Simulation summary

Compound; Symmetry; Functional; Result
tetragonal TlLaF₄; P4/mmm; r²SCAN; volume of the conventional unit cell (Z = 1) 110.5 Å³
tetragonal Co₂NiFe; I4/mmm; PET-OMat-S (machine-learned potential); "volume of the conventional unit cell (8 atoms) 88.40 Å³; volume per atom 11.05 Å³"
Y3Pd2In3; P-62m; GGA-PBEsol; volume of the conventional unit cell (8 atoms) 181.0 Å³
RuIr4PtBe4; P4/mmm; GGA-PBEsol; "volume of the conventional unit cell 113.6 Å³; number of formula units Z 1; volume per atom 11.36 Å³"